Computed values

HfNiBi(110) surface in F-43m, slab: large / r2SCAN / adsorption energy of H by r2SCAN: -1.131 eV
Ti4CO5(001) surface in C2/m / r2SCAN / adsorption energy of H by r2SCAN: -0.52 eV